compound & symmetry & theory & remark & total magnetic moment [μB/formula unit] \\
\hline
Li14ZnSn & P4/mmm, No. 123 & DFT-r2SCAN & - & 0.00 \\
Rb2KBiBr6 & I4/m, No. 87 & r2SCAN+rVV10 & - & 0.00 \\
Ba8Y4Cu12O25 & Cmmm & DFT-r2SCAN & - & 0.00 \\
Sc2TcO5 & C2/c, No. 15 & DFT-r2SCAN & - & 0.00 \\
CaRu2Be2 & I4/mmm & DFT-r2SCAN & - & 1.86 \\
OsCl6 & P-31m, No. 162 & r2SCAN+rVV10 & - & 2.00 \\
Mn2Pd3Ni & C2/m, No. 12 & optPBE-vdW & another spin order may be lower & 9.21 \\
DyCoSn2 & P4/nmm, No. 129 & r2SCAN+rVV10 & 4f moments left out & 0.00 \\
PbSb2O6-type manganese(II) antimonate & - & DFT-r2SCAN & - & 0.00 \\
VPtSSe3 & P3m1, No. 156 & DFT-PBEsol & another spin order may be lower & 1.25 \\
Zr2AuZn3 & Fmmm, No. 69 & DFT-r2SCAN & - & 0.00 \\
Nb3VO6 & P6322, No. 182 & DFT-r2SCAN & another spin order may be lower & 2.00 \\
Gd4Ni3Ru3Ga2 & R-3m, No. 166 & DFT-r2SCAN & the magnetic order is undecided & 27.04 \\
Tl2Cd2TeO6 & C2/m, No. 12 & r2SCAN+rVV10 & - & 0.00 \\
EuPtAl9 & P63/mmc, No. 194 & PBE+U & another spin order may be lower & 7.17 \\
Ca5Ta4O15 & P321, No. 150 & DFT-r2SCAN & - & 0.00 \\